Crystal; Symmetry; Theory; Result
Ba3HfZrTiO9; P3m1; PET-OMat-S+D3(BJ) (machine-learned potential); "unit cell volume (Z = 1) 211.4 Å³; volume per atom 14.09 Å³"
triclinic Li8Ba16Sc8AlSi15; #1; r2SCAN; "cell volume 1392 Å³; number of atoms in the cell 48"
cubic Na3AuO; #221; r2SCAN; "unit-cell volume 93.22 Å³; number of formula units Z 1"
rock-salt YP; Fm-3m; r²SCAN+rVV10; "cell volume V 181.9 Å³; number of formula units Z 4; volume per atom 22.74 Å³"
orthorhombic Mg2CdTeSe2; #36; HSEsol; "unit cell volume 685.2 Å³; number of atoms in the cell 24; volume per atom 28.55 Å³"
Sn2TiSiO8; Pm; rigid-ion Morse (force field); "volume of the unit cell 127.8 Å³; number of atoms in the cell 12"
monoclinic Hf4TeS3O20; #6; PBE; "unit cell volume 461.0 Å³; number of atoms in the cell 28"
hexagonal K3VBr5; #193; r²SCAN+U; conventional cell volume (Z = 2) 547.0 Å³
orthorhombic PdRuF7; #66; r²SCAN+rVV10; volume of the unit cell (Z = 4) 554.8 Å³
orthorhombic Cu3ZnO4; #44; PBE; "cell volume 181.6 Å³; number of atoms in the cell 16"
orthorhombic Sr2Si2O5(OH)2·H2O; #43; r2SCAN; "cell volume 1464 Å³; number of atoms in the cell 128"
orthorhombic Na2MgPb; #63; r2SCAN; "cell volume V 481.4 Å³; number of formula units Z 4"
MgInBr2Cl; P4/mmm; r2SCAN; "unit-cell volume (Z = 1) 139.2 Å³; volume per atom 27.84 Å³"
orthorhombic ZrMoO5; #20; r²SCAN+rVV10; "unit cell volume 377.4 Å³; number of formula units Z 4"
tetragonal CoAl3; #136; r2SCAN; "conventional cell volume 239.4 Å³; number of atoms in the cell 16"
monoclinic K2NaH2F; #8; PBEsol; unit cell volume (24 atoms) 437.2 Å³